[PBEsol on HSE06 bands] zinc-blende cadmium sulfide, electrons in the conduction band: density of states mass of all valleys at 300 K = 0.17 m_e, effective density of states at 300 K = 0.18 ×10¹⁹ per cm³, modelled Seebeck coefficient at 1e18 per cm3 at 300 K = -230 μV/K, modelled highest power factor at 300 K = 4.0 μW/(cm K²), electronic permittivity = 5.30, static permittivity = 9.2